DFT results

| crystal | symmetry | functional | result |
|---|---|---|---|
| NdCrSO6 | P-31c, #163 | PBE+U | cell volume V 210.8 Å³; number of atoms in the cell 18; volume per atom 11.71 Å³ |
| CsNaCdTe2 | P3m1, #156 | HSEsol | cell volume V 185.0 Å³; number of formula units Z 1 |
| ZrIrCo5Ge6 | Cmm2, #35 | GGA-PBEsol | cell volume V (26 atoms) 344.1 Å³; volume per atom 13.23 Å³ |
| CaZn2P2 | P-3m1, #164 | r²SCAN | cell volume V (Z = 1) 95.05 Å³; volume per atom 19.01 Å³ |
| Al2H3F3 | R-3, #148 | r²SCAN | cell volume V (hexagonal axes) 465.1 Å³; number of atoms in the cell 48; volume per atom 9.690 Å³ |
| KCu2NbSe4 | Ama2, #40 | r²SCAN | cell volume V 838.4 Å³; number of atoms in the cell 32 |
| BaCr2O4 | Pmmn, #59 | r2SCAN+U | cell volume V (28 atoms) 377.4 Å³ |
| Zn3CdO8 | R-3, #148 | HSE | cell volume V (hexagonal axes) 373.1 Å³; number of atoms in the cell 36 |
| sodium thioantimonate (Na3SbS4) | I-43m, #217 | r²SCAN | cell volume V (16 atoms) 369.1 Å³; volume per atom 23.07 Å³ |
| Au5GeBi2 | Cm, #8 | r²SCAN | cell volume V 341.3 Å³; number of formula units Z 2; volume per atom 21.33 Å³ |
| MgCdZnSe2S | P2_1, #4 | GGA-PBEsol | cell volume V 291.3 Å³; number of atoms in the cell 12 |
| CaMg3Zn12Te16 | I-4m2 | HSEsol | cell volume V (64 atoms) 1901 Å³; volume per atom 29.71 Å³ |
| Pd4Ag5Sn3 | P3m1, #156 | GGA-PBEsol | cell volume V (12 atoms) 203.8 Å³ |
| NaAlI4 | Pnma | r2SCAN+rVV10 | cell volume V (24 atoms) 950.6 Å³; volume per atom 39.61 Å³ |
| zinc-blende cadmium selenide | F-43m, #216 | PW91 | cell volume V 238.0 Å³; number of formula units Z 4 |
| CoNi3 | I4/mmm, #139 | MACE-MPA-0 (machine-learned potential) | cell volume V (8 atoms) 87.69 Å³ |
| Cr3N | P6_322, #182 | HSE | cell volume V (Z = 2) 77.59 Å³ |
| LiYSe2 | R-3m | PET-OMat-S (machine-learned potential) | cell volume V (hexagonal axes) 279.2 Å³; number of formula units Z 3 |
| C14 LaOs2 | - | r2SCAN+D3 | cell volume V 227.3 Å³; number of atoms in the cell 12 |
| FeRh2Ge | I4/mmm | MACE-MPA-0 (machine-learned potential) | cell volume V 110.3 Å³; number of formula units Z 2 |
| Ba2Mn3Ir | Ama2 | GGA-PBE | cell volume V (24 atoms) 578.2 Å³ |
| W2MoO9 | Cmmm, #65 | PW91 | cell volume V (24 atoms) 368.7 Å³ |
| Cs4KCuO2Se | P4/mmm, #123 | GGA-PBEsol | cell volume V 301.0 Å³; number of formula units Z 1 |
| dicalcium silicate (Ca2SiO4) | C2/c, #15 | r²SCAN | cell volume V 726.3 Å³; number of atoms in the cell 56 |